- Sr3PbCu2O6 in P-1, 39% unlike-species pairs, P-1 ordering: PBEsol energy relative to the C2 ordering 3.644 meV/atom